DFT results

When barium ruthenium oxide (Ba$_2$Ru$_7$O$_{18}$) (#2) is calculated with DFT (r2SCAN), the electron mass (at 6° from b) is 2.8 m_e, the electron mass (at 37° from the normal to the ab plane) is 6.8 m_e and the electron mass (at 43° from the normal to the bc plane) is 35 m_e.
When rubidium potassium silver bromide (RbKAg$_2$Br$_4$) (#23) is calculated with r2SCAN+rVV10, the electron mass (along c) is 0.91 m_e, the electron mass (along a) is 0.92 m_e and the electron mass (along b) is 0.93 m_e.
We ran r2SCAN+rVV10 on MnSeS (R3m) and found that its electron mass (in the ab plane) is 0.74 m_e and its electron mass (along c) is 6.2 m_e.
We ran r2SCAN+rVV10 on C24H28B2CaN16O2 (P-1) and found that its electron mass (at 12° from [101]) is 3.8 m_e, its electron mass (at 12° from [011]) is 5.4 m_e and its electron mass (at 14° from [110]) is 13 m_e.
When W$_2$MoTe$_2$Se$_4$ (#156) is calculated with r2SCAN+rVV10, the electron mass (in the ab plane) is 0.34 m_e and the electron mass (along c) is 8.4 m_e.
When RaZr(PO4)2 (C2/m) is calculated with DFT (r2SCAN), the electron mass (along b) is 0.91 m_e, the electron mass (at 10° from the normal to the ab plane) is 3.6 m_e and the electron mass (at 10° from a) is 6.3 m_e.
When La5GaTe8 (I-4) is calculated with r2SCAN+rVV10, the electron mass (in the ab plane) is 0.59 m_e and the electron mass (along c) is 0.88 m_e.
When cesium lithium scandium arsenide (Cs$_2$LiScAs$_2$) (#72) is calculated with r2SCAN+rVV10, the electron mass (along c) is 0.43 m_e, the electron mass (along a) is 0.75 m_e and the electron mass (along b) is 1.1 m_e.
We ran r2SCAN+rVV10 on Cs$_2$VTeSe$_2$ (#12) and found that its electron mass (at 22° from the normal to the ab plane) is 2.0 m_e, its electron mass (along [10−1]) is 4.5 m_e and its electron mass (along b) is 9.4 m_e.
When Ba$_2$Zn(BO$_3$)$_2$ (#166) is calculated with DFT (r2SCAN), the electron mass (in the ab plane) is 0.50 m_e and the electron mass (along c) is 0.43 m_e.
When rhodium hexafluoride (#62) is calculated with r2SCAN+rVV10, the electron mass (along b) is 28 m_e and the electron mass (along a) is 39 m_e.
When C$_8$H$_{16}$CuN$_8$Pt (#2) is calculated with r2SCAN+rVV10, the electron mass (at 8° from b) is 13 m_e and the electron mass (at 19° from the normal to the ab plane) is 32 m_e.
When InBrF2 (C2/m) is calculated with r2SCAN+rVV10, the electron mass (at 9° from [101]) is 0.36 m_e, the electron mass (along b) is 0.43 m_e and the electron mass (at 11° from [10−1]) is 0.65 m_e.
When Li$_2$Fe$_2$SiO$_6$ (#21) is calculated with r2SCAN+U, the electron mass (along a) is 19 m_e.
When Pb(N$_3$)Br (#62) is calculated with DFT (r2SCAN), the electron mass (along c) is 0.41 m_e, the electron mass (along b) is 0.83 m_e and the electron mass (along a) is 2.7 m_e.
When cesium niobium chloride (Cs$_3$Nb$_2$Cl$_9$) (#194) is calculated with r2SCAN+rVV10, the electron mass (in the ab plane) is 44 m_e and the electron mass (along c) is 20 m_e.
We ran r2SCAN+rVV10 on TlH$_2$SCl (#51) and found that its electron mass (along a) is 0.28 m_e, its electron mass (along b) is 0.31 m_e and its electron mass (along c) is 0.67 m_e.
We ran DFT (r2SCAN) on Nd$_4$GeO$_8$ (#62) and found that its electron mass (along c) is 0.45 m_e, its electron mass (along b) is 0.56 m_e and its electron mass (along a) is 0.58 m_e.
We ran r2SCAN+rVV10 on MgSO$_4$·11H$_2$O (#2) and found that its electron mass (along c) is 0.61 m_e and its electron mass (across that direction) is 0.54 m_e.
We ran r2SCAN+rVV10 on C$_6$H$_8$N$_2$O$_4$ (#14) and found that its electron mass (at 2° from a) is 3.5 m_e, its electron mass (along b) is 10 m_e and its electron mass (at 2° from the normal to the ab plane) is 29 m_e.
When barium copper plutonium selenide (BaCuPuSe$_3$) (#63) is calculated with r2SCAN+rVV10, the electron mass (along c) is 2.4 m_e and the electron mass (along a) is 9.7 m_e.
We ran DFT (r2SCAN) on tin iridium sulfide (SnIrS) (#14) and found that its electron mass (along b) is 0.36 m_e, its electron mass (at 2° from the normal to the ab plane) is 0.74 m_e and its electron mass (at 2° from a) is 1.5 m_e.
When zinc metaarsenite (#135) is calculated with DFT (r2SCAN), the electron mass (in the ab plane) is 1.2 m_e and the electron mass (along c) is 0.78 m_e.
We ran DFT (r2SCAN) on calcium zinc oxide (CaZn$_3$O$_4$) (#8) and found that its electron mass (along b) is 0.25 m_e, its electron mass (at 7° from the normal to the ab plane) is 0.26 m_e and its electron mass (at 7° from a) is 0.29 m_e.